Calculated properties

compound, symmetry, system, method, result
copper monoxide (CuO), "P4_2/mmc, No. 131", -0.8% uniaxial strain along [100], PET-MAD-S 1.6 (machine-learned potential), minimum optical phonon frequency ω_min at the Γ point (imaginary modes negative) 169.2 1/cm
ordered Na0.5Rb0.5BiSe2, "C2, No. 5", -, DFT-PBEsol, minimum optical phonon frequency ω_min at the Γ point (imaginary modes negative) 32.94 1/cm
ordered HfTe0.75Se0.25, "C2, No. 5", -, SG4, minimum optical phonon frequency ω_min at the Γ point (imaginary modes negative) 74.23 1/cm
germanium carbide (GeC), "P-6m2, No. 187", -1% biaxial strain in the (0001) plane, DFT-PBEsol, minimum optical phonon frequency ω_min at the Γ point (imaginary modes negative) 95.47 1/cm
hcp hafnium metal, -, -1% biaxial strain in the (10-10) plane, PET-MAD-S 1.6 (machine-learned potential), minimum optical phonon frequency ω_min at the Γ point (imaginary modes negative) 77.79 1/cm
TiTa2SiC4, "P3m1, No. 156", -, DFT-HSE06, minimum optical phonon frequency ω_min at the Γ point (imaginary modes negative) 66.76 1/cm
Cs2PbZn2Se4, C2/m, -, DFT-PBEsol, minimum optical phonon frequency ω_min at the Γ point (imaginary modes negative) 41.57 1/cm; average high-frequency dielectric constant 6.631; polarization-averaged long-wavelength refractive index 2.575
magnesium gallium silicide (Mg2GaSi), "Amm2, No. 38", "-2.25% uniaxial strain along [100], other dimensions held", DFT-r2SCAN, minimum optical phonon frequency ω_min at the Γ point (imaginary modes negative) 132.3 1/cm
Nb2Pd, Fmmm, +0.5% biaxial strain in the (100) plane, DFT-r2SCAN, minimum optical phonon frequency ω_min at the Γ point (imaginary modes negative) 79.30 1/cm
Ta6O, C2/m, -1.2% biaxial strain in the (001) plane, SevenNet-0 (machine-learned potential), minimum optical phonon frequency ω_min at the Γ point (imaginary modes negative) 37.77 1/cm
lithium tantalum nitride (LiTaN2), "I-42d, No. 122", -, DFT-PBEsol, minimum optical phonon frequency ω_min at the Γ point (imaginary modes negative) 173.4 1/cm; average high-frequency dielectric constant 6.327; isotropic average of the lattice thermal conductivity tensor at 300 K 13.20 W m⁻¹ K⁻¹; basal-plane (⊥ c) lattice thermal conductivity at T = 300 K 10.35 W m⁻¹ K⁻¹; lattice thermal conductivity in the c direction at 300 K 18.90 W m⁻¹ K⁻¹; average κL at 300 K (isotopically pure) 13.24 W m⁻¹ K⁻¹
VReS3Te, P3m1, -, rVV10, minimum optical phonon frequency ω_min at the Γ point (imaginary modes negative) 33.25 1/cm